DFT results

Within r²SCAN shifted to the HSE06 gap, Li2SrNpF8 (C2) is found to have a refractive index at 11° from [001] at a wavelength of 589 nm of 1.50, a refractive index at 589 nm for light polarized at 33° to a of 1.51 and a refractive index along the b axis at 589 nm of 1.53.
Bi2MnGeS6 (R3) was studied in r2SCAN, where its C15 equals 2.7 GPa.
Within r²SCAN+rVV10, Na3IrCl7 (Cm) is found to have a magnetic moment at the Ir site of 0.54 μB.
Sc3RhInAl2Ge2 (Amm2) was studied in r2SCAN, where its distance between the nearest rhodium and aluminum atoms equals 2.56 angstrom, its distance between the nearest aluminum and germanium atoms equals 2.59 angstrom, its distance between the nearest scandium and rhodium atoms equals 2.66 angstrom, its distance between the nearest indium and germanium atoms equals 2.70 angstrom and its distance between the nearest scandium and germanium atoms equals 2.83 angstrom.
Within PBEsol, FeSb2O6 (P-31c) is found to have a net spin moment of 0.5 μB per atom.
Within r²SCAN+U, Pu2Ti2O7 (C2/m) is found to have an O 2p PDOS per atom integrated over occupied states of 4.8 and an O 2p-band center vs. VBM (occupied states) of -4.24 eV.
Within r²SCAN with the coupling to phonons, Ti2SiN (P63/mmc) is found to have an electronic heat capacity coefficient calculated with r2SCAN, after any correction for spin-orbit interaction of 3.74 mJ/(mol K²).
VMn5Al4 (P4/mmm) was studied in r2SCAN, where its C11 equals 123 GPa, its C12 equals 78.5 GPa, its C13 equals 71.3 GPa, its C33 equals 129 GPa, its C44 equals 116 GPa and its C66 equals 114 GPa.